{"formula": "MoBS", "sg": "P-3m1", "xc": "r2SCAN", "formation enthalpy [eV per atom]": -0.59}
{"formula": "LiBaScBr6", "sg": "P-31c", "xc": "r²SCAN+rVV10", "formation enthalpy [eV per atom]": -2.06}
{"formula": "monoclinic Sc₄PAsSb₂", "sg": "P2/m", "xc": "vdW-DF-cx", "formation enthalpy [eV per atom]": -1.25}
{"formula": "SrMgPdZn", "sg": "R3m", "xc": "r2SCAN", "formation enthalpy [eV per atom]": -0.45}
{"formula": "hexagonal YAgIn", "sg": "P6₃/mmc", "xc": "r2SCAN", "formation enthalpy [eV per atom]": -0.49}
{"formula": "tetragonal WRu₂Zn", "sg": "P4/mmm", "xc": "r2SCAN", "formation enthalpy [eV per atom]": -0.12}
{"formula": "tetragonal Tl₂MnBr₅", "sg": "P4/mmm", "xc": "r²SCAN+U+rVV10", "formation enthalpy [eV per atom]": -0.90}
{"formula": "Ba2SiSb6", "sg": "C2/m", "xc": "r2SCAN", "formation enthalpy [eV per atom]": -0.58}
{"formula": "tetragonal La₄Sn₃PbO₄", "sg": "I4mm", "xc": "TM", "formation enthalpy [eV per atom]": -2.28}
{"formula": "tetragonal Ca₂Ag", "sg": "I4/mmm", "xc": "PET-OMAD-S (machine-learned potential)", "formation enthalpy [eV per atom]": -0.20}
{"formula": "orthorhombic BaTa₂O₆", "sg": "Pbam", "xc": "r2SCAN", "formation enthalpy [eV per atom]": -3.28}
{"formula": "orthorhombic LiBaGe₂", "sg": "Pnma", "xc": "r2SCAN", "formation enthalpy [eV per atom]": -0.62}
{"formula": "trigonal BaAcPuO₆", "sg": "P3̄1c", "xc": "r2SCAN", "formation enthalpy [eV per atom]": -2.96}
{"formula": "Fr2RbTaPo4", "sg": "I-42m", "xc": "r²SCAN+rVV10", "formation enthalpy [eV per atom]": -0.68}
{"formula": "cubic perovskite RbPaO₃", "xc": "HSE06", "formation enthalpy [eV per atom]": -3.23}
{"formula": "tetragonal SrCuIn₆", "sg": "P4/mmm", "xc": "r2SCAN", "formation enthalpy [eV per atom]": -0.26}
{"formula": "monoclinic CsAgSiTe₃", "sg": "C2/m", "xc": "r²SCAN+rVV10", "formation enthalpy [eV per atom]": -0.45}
{"formula": "cubic Tl₂ZnMnF₆", "sg": "Fm3̄m", "xc": "r²SCAN+U", "formation enthalpy [eV per atom]": -2.47}
{"formula": "tetragonal U₂RhCd₈", "sg": "P4/mmm", "xc": "TM", "remark": "doubtful: it includes the strain energy of another functional's geometry", "formation enthalpy [eV per atom]": 0.27}
{"formula": "tetragonal Mg₂PtAg", "sg": "P4/mmm", "xc": "r²SCAN+SOC", "formation enthalpy [eV per atom]": -0.54}
{"formula": "ZrTiGeSi3", "sg": "C2", "xc": "MACE-MPA-0 (machine-learned potential)", "formation enthalpy [eV per atom]": -0.48}
{"formula": "monoclinic Cu₂In₂Te₃S", "sg": "C2", "xc": "PET-OMAD-S (machine-learned potential)", "formation enthalpy [eV per atom]": -0.27}
{"formula": "Mg2LaPd", "sg": "Cmcm", "xc": "rev-vdW-DF2", "remark": "doubtful: it includes the strain energy of another functional's geometry", "formation enthalpy [eV per atom]": -0.53}
{"formula": "rhombohedral RbTl₂Al₃F₁₂", "sg": "R3̄m", "xc": "r2SCAN", "formation enthalpy [eV per atom]": -3.38}